Computed values

| Formula | Symmetry | Functional | Absorption cross section per unit volume of a small sphere in water from 400 to 700 nm [μm²/μm³] | Absorption cross section per unit volume of a small sphere in water from 700 to 1350 nm [μm²/μm³] |
|---|---|---|---|---|
| MgAu14Ga | P4/mmm | r²SCAN | 27 | 1.6 |
| ZrTiCSe | P63mc | r²SCAN | 18 | 6.2 |
| Th2Hg | I4/mcm | r²SCAN | 14 | 2.9 |
| RuIrPd | P3m1 | r²SCAN | 7.2 | 1.8 |
| GaAl14Ge | Amm2 | r²SCAN | 2.0 | 0.60 |
| Mg2Pd5Au2 | C2/m | r²SCAN | 20 | 5.1 |
| Hf2Pd3Cu | P4mm | r²SCAN | 11 | 10 |
| Sc2Zr3TaN6 | C2/m | r²SCAN | 60 | 1.4 |
| Y4CI5 | C2/m | r²SCAN+rVV10 | 11 | 7.3 |
| LaMgPt4Ga2 | R-3m | r²SCAN | 23 | 3.7 |
| ErRhGa | Pnma | r²SCAN | 16 | 5.0 |
| TiTa14Nb | Cmmm | r²SCAN | 19 | 3.4 |
| Sc2Ni3Ru | P63/mmc | r²SCAN | 12 | 4.2 |
| SrCa3Cu | Pm-3m | r²SCAN | 63 | 6.4 |
| GdRh3B | Pm-3m | r²SCAN | 11 | 3.5 |
| TaW | Fd-3m | r²SCAN | 13 | 5.4 |
| Sr2Zn4Sn3Bi | P-4m2 | r²SCAN | 11 | 5.4 |
| Au5In3 | Cmcm | r²SCAN | 11 | 2.1 |
| Y17Al12 | I-43m | r²SCAN | 16 | 4.6 |
| ScPSe3 | R-3 | r²SCAN+rVV10 | 5.0 | 12 |
| Ba2PtS3 | Immm | r²SCAN+rVV10 | 11 | 8.0 |
| Ag4AuZn3 | Pmm2 | r²SCAN | 22 | 2.0 |
| Sr2Rh4GaGe3 | P-4m2 | r²SCAN | 24 | 5.3 |
| La3ScMg4 | P4/mmm | r²SCAN | 21 | 4.8 |